According to r2SCAN+U, BaMn(PO<sub>4</sub>)F<sub>2</sub> in P2<sub>1</sub>/c has a volume of the conventional unit cell (36 atoms) of 473.8 Å³ and a volume per atom of 13.16 Å³.

At the mBEEF level, NiAl2 in Fm-3m shows a unit cell volume (Z = 4) of 177.0 Å³.

At the PBEsol level, Pd<sub>6</sub>Ag<sub>2</sub>B in Fm-3m shows a cell volume (36 atoms) of 515.8 Å³ and a volume per atom of 14.33 Å³.

At the rev-vdW-DF2 level, LaPtSi3 in I4mm shows a conventional cell volume of 185.9 Å³, a number of formula units Z of 2 and a volume per atom of 18.59 Å³.

At the LAK level, Nb<sub>3</sub>Rh in Pm-3n shows a volume of the conventional unit cell (Z = 2) of 142.2 Å³ and a volume per atom of 17.77 Å³.

At the SevenNet-0 (machine-learned potential) level, LaGa2Si2 in P-3m1 shows a cell volume of 107.3 Å³ and a number of atoms in the cell of 5.

At the r2SCAN+D3(BJ) level, BeMgCd2Se4 in P-42m shows a conventional cell volume (8 atoms) of 195.8 Å³.

At the PBEsol level, Cu<sub>2</sub>InScO<sub>4</sub> in P-3m1 shows a volume of the unit cell of 105.0 Å³ and a number of atoms in the cell of 8.

According to r2SCAN+rVV10, SrSc<sub>4</sub>Si<sub>5</sub>O<sub>17</sub> in P2<sub>1</sub>/m has a cell volume (Z = 2) of 634.0 Å³.

At the r2SCAN level, Mg<sub>2</sub>ZnGa<sub>9</sub> in P4/mmm shows a unit cell volume of 210.0 Å³ and a number of atoms in the cell of 12.

At the r2SCAN level, CaRuRhC<sub>2</sub> in I-4m2 shows a conventional cell volume of 140.4 Å³, a number of atoms in the cell of 10 and a volume per atom of 14.04 Å³.

At the PBE level, Cu in Fm-3m shows a cell volume V (4 atoms) of 48.34 Å³.